formula & theory & volume of the conventional unit cell [Å³] & number of atoms in the cell \\
\hline
chalcopyrite SnZnAs$_{2}$ & r2SCAN+D4 & 400.2 & 16 \\